1. CaRh2Zn2B (#123): vdW-DF-cx conventional cell volume 94.09 Å³, number of formula units Z 1
2. Pr2Fe2Si2C (#12): r2SCAN meta-GGA conventional cell volume (Z = 2) 246.3 Å³, volume per atom 17.59 Å³
3. Pt5PbP (#123): HSE06 hybrid DFT unit cell volume 113.8 Å³, number of atoms in the cell 7
4. caesium metaarsenite (#19): r2SCAN+rVV10 volume of the conventional unit cell 370.7 Å³, number of atoms in the cell 16, volume per atom 23.17 Å³
5. HfMoAl (#38): r2SCAN meta-GGA cell volume V (Z = 8) 420.2 Å³
6. Ac2ZnGe (#225): DFT-LDA unit cell volume 437.1 Å³, number of atoms in the cell 16, volume per atom 27.32 Å³
7. BaSrZrRuO6 (#47): MACE-MPA-0 (machine-learned potential) unit cell volume 141.0 Å³, number of formula units Z 1, volume per atom 14.10 Å³
8. In4Sb3P (#215): DFT (PBEsol) volume of the unit cell (8 atoms) 257.1 Å³
9. Pu4CeCo3 (#140): r2SCAN meta-GGA (remark: doubtful) cell volume V (Z = 4) 665.0 Å³
10. BaCuSn3 (I4mm): DFT (PBEsol) volume of the conventional unit cell (Z = 2) 260.2 Å³
11. Sc5AsS4 (Immm): r2SCAN+SOC volume of the unit cell (20 atoms) 365.0 Å³, volume per atom 18.25 Å³
12. ZnAlSbTe (#160): r2SCAN+rVV10 volume of the unit cell (hexagonal axes) 344.3 Å³, number of atoms in the cell 12
13. YB12 (Fm-3m): RPBE unit cell volume (52 atoms) 422.5 Å³
14. mercuric molybdate (#15): r2SCAN+U cell volume V (24 atoms) 330.5 Å³
15. NaPtPb (#129): r2SCAN meta-GGA volume of the unit cell 150.9 Å³, number of atoms in the cell 6
16. scandium sesquioxide (#167): DFT (PBE) cell volume (hexagonal axes, 30 atoms) 356.3 Å³, volume per atom 11.88 Å³
17. MnRuO4 (#14): r2SCAN+U unit cell volume (Z = 2) 119.4 Å³
18. Ba3Cu2O4Cl2 (#51): r2SCAN meta-GGA cell volume 418.4 Å³, number of formula units Z 2
19. MnFeCo2Ni6 (#11): PET-OMat-S (machine-learned potential) unit-cell volume (Z = 2) 222.6 Å³, volume per atom 11.13 Å³
20. Sb2AsTe (#166): PET-OMat-S (machine-learned potential) unit cell volume (hexagonal axes, Z = 3) 338.5 Å³, volume per atom 28.21 Å³
21. GaSBr (Pmmn): vdW-DF-cx volume of the unit cell (6 atoms) 134.6 Å³, volume per atom 22.43 Å³
22. Ba5Si8O21 (#15): r2SCAN+rVV10 unit cell volume 2096 Å³, number of atoms in the cell 136
23. Fe5W3B8 (C2): MACE-MPA-0 (machine-learned potential) unit cell volume 288.2 Å³, number of formula units Z 2, volume per atom 9.005 Å³
24. LaPtZn2 (#160): DFT (PBEsol) cell volume V (hexagonal axes, Z = 3) 246.6 Å³, volume per atom 20.55 Å³
25. BePbPAs (#24): DFT (PBEsol) unit cell volume (16 atoms) 347.4 Å³, volume per atom 21.71 Å³
26. Sc2Ni12P7 (#174): r2SCAN meta-GGA unit cell volume 246.3 Å³, number of atoms in the cell 21, volume per atom 11.73 Å³
27. La2IBr5 (#8): HSE06+D3(BJ) volume of the conventional unit cell (16 atoms) 496.7 Å³
28. Hf3TiRh2 (#99): DFT (PBEsol) unit cell volume 104.1 Å³, number of atoms in the cell 6, volume per atom 17.35 Å³
29. NaLiBe2As2 (#164): r2SCAN meta-GGA volume of the conventional unit cell 102.4 Å³, number of formula units Z 1
30. lithium gallium ditelluride (#160): DFT (PBEsol) cell volume (hexagonal axes, 12 atoms) 347.8 Å³
31. Mg4Co (#15): EAM (force field) (remark: doubtful: it relaxed to a cell whose proportions differ from the given one's by over 8%) cell volume 417.7 Å³, number of formula units Z 4, volume per atom 20.88 Å³
32. Mg2Cd2S3Se (#156): WC unit cell volume (8 atoms) 195.4 Å³, volume per atom 24.42 Å³